First-principles data

According to r2SCAN meta-GGA, Ca4Zr3V8TcO32 (Fmm2) has a conventional cell volume (192 atoms) of 2412 Å³.
According to DFT-LDA, ottemannite tin sesquisulfide (Pnma) has a unit-cell volume of 439.8 Å³, a number of formula units Z of 4 and a volume per atom of 21.99 Å³.
At the DFT (PBEsol) level, Bi3Sb (Fm-3m) shows a unit-cell volume of 464.9 Å³ and a number of atoms in the cell of 16.
According to r2SCAN meta-GGA, Sc6B8NF (R3m) has a volume of the unit cell (hexagonal axes, Z = 3) of 520.3 Å³ and a volume per atom of 10.84 Å³.
At the DFT (PBEsol) level, germanium shows a unit cell volume of 182.8 Å³ and a number of atoms in the cell of 8.
At the PET-OMat-S (machine-learned potential) level, OsPd8 (I4/mmm) shows a unit cell volume of 272.2 Å³, a number of atoms in the cell of 18 and a volume per atom of 15.12 Å³.
According to r2SCAN meta-GGA, BaSrTi2O6 (P4/mmm) has a unit cell volume (10 atoms) of 123.8 Å³ and a volume per atom of 12.38 Å³.
According to DFT (PBEsol), B2AsSb (P-4m2) has a cell volume V of 62.57 Å³ and a number of atoms in the cell of 4.